First-principles data

- antiperovskite Ti3InC: LDA unit-cell volume 72.19 Å³, number of atoms in the cell 5, volume per atom 14.44 Å³
- Ruddlesden-Popper Ba2ZrS4: r2SCANh conventional cell volume (Z = 2) 391.2 Å³, volume per atom 27.94 Å³
- monoclinic Tl2ZnHfS4 (C2/m): r2SCAN unit cell volume 369.6 Å³, number of formula units Z 2
- hexagonal TiFeP (P-62m): r2SCAN cell volume V 108.4 Å³, number of atoms in the cell 9
- Cu (Fm-3m): LDA cell volume (4 atoms) 43.46 Å³
- rhombohedral MgCd5Te6 (R3): OFR2 cell volume V (hexagonal axes) 1226 Å³, number of formula units Z 3, volume per atom 34.05 Å³
- monoclinic Sr2CoN2 (C2/m): r2SCAN conventional cell volume 355.8 Å³, number of atoms in the cell 20, volume per atom 17.79 Å³
- NaCl-type lanthanum monoselenide: PBE unit cell volume (8 atoms) 227.4 Å³, volume per atom 28.43 Å³